Crystal; Symmetry; measured; Method; Result
monoclinic Hf₂CoRhSb₂ (hafnium cobalt rhodium antimonide); Pm; -; DFT (r2SCAN); "distance to the convex hull 13 meV/atom; cohesive energy 5.53 eV per atom; density 10.87 g/cm3; E_form (SOC) -0.859 eV per atom"
rhombohedral K₄Ce₃DyS₈ (potassium cerium dysprosium sulfide); R-3m; -; r²SCAN+rVV10; "distance to the convex hull 5 meV/atom; density 3.78 g/cm3; total magnetization excluding the 4f moments of dysprosium 3 μB per formula unit"
monoclinic FeRe₂O₈ (ferrous perrhenate); C2/m; -; r²SCAN+U+rVV10; "distance to the convex hull 0.0 meV/atom; density 5.82 g/cm3; E_form (SOC) -1.759 eV per atom"
rhombohedral AgNO₃ (lunar caustic); R3c; AgNO3 (Pbca): density 4.35 g/cm³ (298 K); DFT (r2SCAN); "distance to the convex hull 0.0 meV/atom; cohesive energy 3.53 eV per atom; density 4.49 g/cm3"